Calculated properties

r²SCAN predicts that CaIr$_{12}$B$_6$ in No. 166 has an Ir 5d electron count per atom (filled states) of 7.8, a normalized first moment of the occupied Ir 5d projected density of states about E$_F$ of -3.88 eV, a B 2p electron count per atom (filled states) of 2.6 and a normalized first moment of the occupied B 2p projected density of states about E$_F$ of -5.46 eV.
r²SCAN gives the neutral point defect V$_{Cl}$ in TlO$_3$Cl in No. 160 (simulation box of 35 atoms) (remark: doubtful: the cell's symmetry or starting geometry may have kept it from a lower structure) a largest atomic spin magnetic moment of 0.289 μ_B.
r2SCAN shifted to the HSE06 gap predicts that TlNpO$_3$(TeO$_3$) in No. 1 has a calculated E$_{onset}$ − E$_g$ of 0.08 eV, a direct absorption onset at α = 10 μm⁻¹ of 3.37 eV, a linear absorption coefficient (direct transitions, 589 nm) of 0.00 per μm and an ideal solar cell efficiency η (thickness L = 0.5 μm, direct absorption) of 7.0 %.
TASK predicts that In$_2$Al$_5$P$_3$Sb$_4$ in No. 160 has a calculated energy band gap of 0.79 eV.
r2SCAN+rVV10 predicts that Na$_3$YPa$_2$Se$_6$ in No. 12 has a V/N of 25.6 A^3/atom.
r2SCAN+rVV10 shifted to the HSE06 gap gives K$_2$Cu$_2$PdCl$_6$ in No. 12 a calculated E$_{onset}$ − E$_g$ of 0.13 eV, a direct absorption onset at α = 10 μm⁻¹ of 2.14 eV, a linear absorption coefficient (direct transitions, 589 nm) of 4.3 per μm and an ideal solar cell efficiency η (thickness L = 0.5 μm, direct absorption) of 21.9 %.
rVV10 gives β-O a largest atomic spin magnetic moment of 0.644 μ_B.
r2SCAN with spin–orbit coupling gives Fr2CuF6 in I4/mmm a Cu orbital moment for magnetization along the c axis of 0.052 μ_B and a local orbital moment on Cu for spin quantisation along the a axis of 0.015 μ_B.
r2SCAN+rVV10 gives La$_5$S$_7$ in No. 12 an interband imaginary permittivity ε″ at 3 eV of 0.96 and an interband imaginary permittivity ε″ at 5 eV of 8.0.
r2SCAN with HSE06 band edges gives the point defect H$_{i}$ in Na$_2$PdP$_2$O$_7$ in No. 15 (in the growth regime where the defect forms most readily) a formation energy E$_f$ of the defect with charge +1 for a Fermi level at the top of the valence band of -0.44 eV, a formation energy E$_f$ of the defect with charge 0 for a Fermi level at the top of the valence band of 1.94 eV and a formation energy E$_f$ of the defect with charge -1 for a Fermi level at the top of the valence band of 4.68 eV.
r²SCAN predicts that rock-salt AmN has an Am 6d partial density of states at the Fermi level per eV per Am atom of 0.21, an Am 5f partial density of states at the Fermi level per eV per Am atom of 1.61 and a N 2p partial density of states at the Fermi level per eV per N atom of 0.18.
r²SCAN predicts that Sc$_2$Ru$_5$B$_2$As in No. 127 has a Bader volume averaged over Sc sites of 9.7 Å^3, a Bader volume averaged over Ru sites of 16.1 Å^3, a Bader volume averaged over B sites of 7.8 Å^3 and a Bader volume averaged over As sites of 14.5 Å^3.
r2SCAN+rVV10 with HSE06 band edges predicts that the point defect Cl$_{O}$ in pyrophyllite dehydroxylate (Al$_2$Si$_4$O$_{11}$) (Wyckoff site 1a, x = 0, y = 0, z = 0) (remark: further charges may be stable) has a transition level ε(+1/−1) measured from the VBM of 4.43 eV and a transition level ε(+1/−1) measured down from the CBM of 1.69 eV.
r2SCAN+rVV10 gives ThRh$_2$As in No. 14 a ρ$_{calc}$ of 11.29 g/cc, an energy relative to competing phases of 46 meV/atom, a cohesive energy of 6.27 eV per atom and a DOS(E$_F$) of 0.41 per eV per atom.
r²SCAN predicts that V$_2$WMo in No. 225 has an incompressibility of 248 GPa.
r²SCAN predicts that the (011) surface plane of zinkosite (ZnSO$_4$) (terminated by a half-occupied layer of ZnO$_2$, with O beneath) has a Zn surface-atom displacement along the outward normal, referenced to the slab center of -0.81 Å and an O surface-atom displacement along the outward normal, referenced to the slab center of 0.06 Å.
r²SCAN predicts that kyawthuite (BiSbO4) in C2/c (at 600 K) has a third-order force as a percentage of the second-order force for classical thermal displacements of 19, a percent 4-phonon contribution to τ⁻¹ of heat-carrying phonons of 15 and a coherence contribution to lattice thermal conductivity in percent of 12.
r²SCAN gives Sr$_2$PdIn$_2$ in No. 12 a V/N of 29.8 A^3/atom.
r2SCAN+rVV10 with HSE06 band edges gives the point defect Sb$_{Sn}$ in chalcopyrite CdSnP$_2$ in No. 122 (in the growth regime where the defect forms most readily) a formation energy E$_f$ of the defect with charge +1 for a Fermi level at the top of the valence band of 0.27 eV, a formation energy E$_f$ of the defect with charge 0 for a Fermi level at the top of the valence band of 1.46 eV and a formation energy E$_f$ of the defect with charge -1 for a Fermi level at the top of the valence band of 2.94 eV.
r²SCAN gives SrCaMg$_2$ in No. 225 an incompressibility of 23 GPa.
PBEsol gives ScBSe$_3$ in No. 167 a formation energy per atom of -0.76 eV per atom.
r2SCAN+rVV10 gives Hf$_5$Te$_8$ in No. 12 a closest Hf–Te contact distance of 2.82 Å.
r2SCAN+rVV10 gives CaIn5S8 in F-43m a Bader volume averaged over Ca sites of 15.2 Å^3, a Bader volume averaged over In sites of 17.3 Å^3 and a Bader volume averaged over S sites of 29.8 Å^3.
r²SCAN gives LaNiAs2 in I-4m2 an incompressibility of 99 GPa.
r²SCAN predicts that Nb$_4$NiGe in No. 124 has an average imaginary part of the interband relative permittivity (800–2500 nm) of 47.
r²SCAN predicts that Ba$_5$Eu$_8$Zn$_4$O$_{21}$ in No. 87 has a second-order elastic constant C$_{11}$ of 206 GPa, a second-order elastic constant C$_{12}$ of 76.0 GPa, a second-order elastic constant C$_{13}$ of 70.0 GPa, a second-order elastic constant C$_{33}$ of 250 GPa, a second-order elastic constant C$_{44}$ of 37.8 GPa and a second-order elastic constant C$_{66}$ of 56.0 GPa.
PBEsol+D3 gives Cs2LaAgI6 in P-3m1 an effective mass of electrons of 0.61 mₑ.
RS-DDH predicts that C6H4F4Br2P2 in P-1 has a calculated energy band gap of 5.05 eV.
Experimentally, Co2TiO4 (spinel, Fd-3m) has a density of 5.12 g/cm³ (X-ray density). r2SCAN+U gives Co$_2$TiO$_4$ in No. 74 a convex hull distance ΔE$_{hull}$ of 15 meV/atom and a ρ$_{calc}$ of 5.03 g/cc.
r²SCAN predicts that Ti$_4$GaN$_2$ in No. 63 has a N 2p electron count per atom (filled states) of 4.2 and a normalized first moment of the occupied N 2p projected density of states about E$_F$ of -5.30 eV.
r²SCAN gives AgZn$_2$AlO$_4$ in No. 121 a magnetic moment per atom of 0.00 μB per atom.
r2SCAN+rVV10 with HSE06 band edges gives the 2D heterostructure PtSeTe/ZrS$_2$ (remark: unreliable, as it has next to no gap) a conduction band offset (top layer relative to the bottom layer) of 1.03 eV.